Calculated properties

With r2SCAN, we obtain for LuYRh2 in P4/mmm a mass density of 10.15 g/cc, a formation energy ΔE_cp relative to the most competing phases of 5 meV per atom, an E_coh of 5.77 eV atom⁻¹ and a DOS(E_F) of 0.36 per eV per atom.
Calculations on RhCu2 in P4/nmm with r2SCAN yield a mass density of 10.33 g/cc, a formation energy ΔE_cp relative to the most competing phases of 27 meV per atom, an E_coh of 4.38 eV atom⁻¹ and a DOS(E_F) of 0.56 per eV per atom.
With r2SCAN, we obtain for NaMnInS3 in Cmcm a mass density of 3.63 g/cc, a formation energy ΔE_cp relative to the most competing phases of 115 meV per atom and an E_coh of 3.59 eV atom⁻¹.
With r2SCAN+rVV10, we obtain for K2PtTe in Cmcm a mass density of 5.61 g/cc, a formation energy ΔE_cp relative to the most competing phases of 171 meV per atom and an E_coh of 3.35 eV atom⁻¹.
With r2SCAN+rVV10, we obtain for SrOsO5 in Pbcm a mass density of 5.92 g/cc, a formation energy ΔE_cp relative to the most competing phases of 34 meV per atom and an E_coh of 5.26 eV atom⁻¹.
With r2SCAN+U, we obtain for Tl4Cr8O25 in P1 a mass density of 4.63 g/cc and a formation energy ΔE_cp relative to the most competing phases of 33 meV per atom.
Calculations on NaSbTeO6 in P21 with r2SCAN yield a mass density of 5.79 g/cc, a formation energy ΔE_cp relative to the most competing phases of 91 meV per atom and an E_coh of 3.92 eV atom⁻¹.
With r2SCAN, we obtain for Tc3Ge in R-3m a mass density of 10.51 g/cc, an E_coh of 5.45 eV atom⁻¹ and a DOS(E_F) of 0.91 per eV per atom.
Calculations on AlZrO2N in R3m with r2SCAN yield a mass density of 4.89 g/cc, a formation energy ΔE_cp relative to the most competing phases of 205 meV per atom and an E_coh of 6.64 eV atom⁻¹.
With r2SCAN, we obtain for RbCa(N3)2Br in Cmmm a mass density of 2.15 g/cc, a formation energy ΔE_cp relative to the most competing phases of 141 meV per atom and an E_coh of 4.18 eV atom⁻¹.
With r2SCAN, we obtain for silver cobalticyanide in C2/m a mass density of 3.37 g/cc, a formation energy ΔE_cp relative to the most competing phases of 385 meV per atom and an E_coh of 5.11 eV atom⁻¹.
Calculations on CaIr2Zn2 in P4/nmm with r2SCAN yield a mass density of 10.50 g/cc, an E_coh of 4.10 eV atom⁻¹ and a DOS(E_F) of 0.65 per eV per atom.
Calculations on RbLuSe2 in R-3m with r2SCAN+rVV10 yield a mass density of 6.01 g/cc, a formation energy ΔE_cp relative to the most competing phases of -187 meV per atom and an E_coh of 4.68 eV atom⁻¹.
Calculations on K2AgSb in Cmcm with r2SCAN yield a mass density of 3.74 g/cc, a formation energy ΔE_cp relative to the most competing phases of -28 meV per atom and an E_coh of 2.29 eV atom⁻¹.
With r2SCAN, we obtain for CuTiF7 in Imma a mass density of 3.34 g/cc and an E_coh of 4.34 eV atom⁻¹.
Calculations on ThSbTe in Immm with PBE yield a mass density of 8.23 g/cc, a formation energy ΔE_cp relative to the most competing phases of 63 meV per atom, an E_coh of 4.78 eV atom⁻¹ and a DOS(E_F) of 0.31 per eV per atom.
Calculations on EuGaO3 in Pnma with r2SCAN yield a mass density of 7.94 g/cc and an E_coh of 5.34 eV atom⁻¹.
Calculations on CrV2N3 in R-3m (no spin) with PBE yield a mass density of 6.43 g/cc, an E_coh of 6.03 eV atom⁻¹ and a DOS(E_F) of 0.36 per eV per atom.
Calculations on Ag3Mn2O8 in C2/m with r2SCAN yield a mass density of 5.59 g/cc, a formation energy ΔE_cp relative to the most competing phases of 83 meV per atom, an E_coh of 3.82 eV atom⁻¹ and a DOS(E_F) of 0.28 per eV per atom.
Calculations on AgBiTe2 in R-3m with r2SCAN+rVV10 yield a mass density of 8.15 g/cc and a formation energy ΔE_cp relative to the most competing phases of 12 meV per atom. In experiments on AgBiTe2 (room-temperature phase, hexagonal), the density is 8.3 g/cm³ (298 K, not thermodynamically stable, X-ray).
Calculations on cubic GeTe in Fm-3m with r2SCAN+rVV10 yield a mass density of 6.33 g/cc and an E_coh of 3.30 eV atom⁻¹. Experiment gives it a density of 6.14 g/cm³ (halite). Experiment gives GeTe (R3m) a cohesive energy of 3.05 eV per atom (heats of formation).
With r2SCAN, we obtain for Na2Sr2NCl3 in R-3m a mass density of 3.16 g/cc, a formation energy ΔE_cp relative to the most competing phases of 1 meV per atom and an E_coh of 3.69 eV atom⁻¹.
Calculations on OsBe3 in Fm-3m with r2SCAN yield a mass density of 9.38 g/cc, an E_coh of 4.95 eV atom⁻¹ and a DOS(E_F) of 0.23 per eV per atom.
With r2SCAN+rVV10, we obtain for Eu2I3Br in Pmc21 a mass density of 6.13 g/cc, a formation energy ΔE_cp relative to the most competing phases of 18 meV per atom and an E_coh of 3.74 eV atom⁻¹.